Simulation summary

Formula & Space group & Method & Remark & Result \\
\hline
ordered Al$_{0.2}$In$_{0.2}$Ga$_{0.6}$P & Cm, #8 & DFT-r2SCAN & - & unit-cell volume 852.9 Å³; number of atoms in the cell 40 \\
CaO$_6$SrTiZr & F-43m, #216 & DFT-r2SCAN & - & volume of the unit cell 514.8 Å³; number of formula units Z 4 \\
Ba$_3$C$_5$F$_2$La$_2$O$_{15}$ & C2/m, #12 & DFT-r2SCAN & - & cell volume V (108 atoms) 1452 Å³ \\
Cs$_2$H$_6$KRu & Fm-3m, #225 & r²SCAN+rVV10 & - & volume of the unit cell 688.5 Å³; number of formula units Z 4; volume per atom 17.21 Å³ \\
MgO$_6$V$_2$ & C2/m, #12 & HISS+SOC & - & unit-cell volume (Z = 2) 234.0 Å³ \\
Bi2MgHfO8 & Imm2 & r²SCAN+rVV10 & - & cell volume 304.1 Å³; number of formula units Z 2; volume per atom 12.67 Å³ \\
CS2 & P42/mnm & rVV10 & - & unit cell volume 154.8 Å³; number of atoms in the cell 6; volume per atom 25.81 Å³ \\
S$_2$V & P6$_3$/mmc, #194 & DFT (LDA) & doubtful & cell volume 92.23 Å³; number of formula units Z 2 \\
AuCl$_2$Cs$_4$H & P2/m, #10 & DFT-r2SCAN & - & cell volume (Z = 1) 340.0 Å³ \\
orthorhombic Ca$_2$Sn & - & DFT-r2SCAN & - & unit cell volume 382.7 Å³; number of formula units Z 4 \\
Ca$_6$Pd$_5$Rh & Cmmm, #65 & DFT-r2SCAN & - & unit cell volume 507.1 Å³; number of formula units Z 2 \\
YPdAl5 & P4/mmm & rVV10 & - & cell volume 130.4 Å³; number of formula units Z 1; volume per atom 18.63 Å³ \\
AsFe$_6$Sn & P-6m2, #187 & CHGNet 0.3.0 (machine-learned potential) & - & unit-cell volume 103.9 Å³; number of atoms in the cell 8 \\
As$_2$PtRb$_2$ & Cmcm, #63 & HSEsol & - & cell volume (Z = 4) 599.4 Å³ \\
Ca$_4$N$_4$Re & P-1, #2 & DFT-r2SCAN & - & unit-cell volume 275.4 Å³; number of formula units Z 2; volume per atom 15.30 Å³ \\
AlCd$_2$Ga$_6$Pd$_6$ & R-3, #148 & optPBE-vdW & - & cell volume V (hexagonal axes, Z = 3) 806.0 Å³; volume per atom 17.91 Å³ \\
Ti8Ni2AgPd & I4/mmm & DFT-r2SCAN & - & conventional cell volume (Z = 2) 372.0 Å³ \\
GaAl2As3 & Immm & DFT-HSE06 & - & cell volume V (12 atoms) 221.2 Å³; volume per atom 18.43 Å³ \\
Cl$_2$SSc$_2$Se & Pmm2, #25 & rVV10 & - & unit cell volume (6 atoms) 144.7 Å³ \\
antiperovskite OSnSr$_3$ & Pm-3m, #221 & DFT-r2SCAN & - & cell volume (5 atoms) 136.8 Å³ \\
USi3 & Pm-3m & PBE0 & - & volume of the conventional unit cell (Z = 1) 64.80 Å³; volume per atom 16.20 Å³ \\
Ca$_2$ClN$_2$ & C2/c, #15 & DFT-r2SCAN & - & cell volume V (Z = 4) 340.2 Å³ \\
Sr2MnCl6 & P21/c & r²SCAN+U & - & unit cell volume (Z = 2) 465.5 Å³ \\
NiPd & P-3m1, #164 & PET-OMat-S (machine-learned potential) & - & cell volume (Z = 2) 53.12 Å³ \\